Crystal	Symmetry	Functional	Result
tetragonal AlIn3Cu2	#129	r²SCAN	unit cell volume 233.2 Å³; number of atoms in the cell 12
rhombohedral SnIn2ZnO6	#146	GGA-PBEsol	unit cell volume (hexagonal axes) 362.9 Å³; number of formula units Z 3; volume per atom 12.10 Å³
tetragonal In2CdGeN4	#121	r²SCAN	unit cell volume (16 atoms) 229.0 Å³
KAgSe2	P4/mbm	r²SCAN+rVV10	unit cell volume 215.5 Å³; number of atoms in the cell 8; volume per atom 26.94 Å³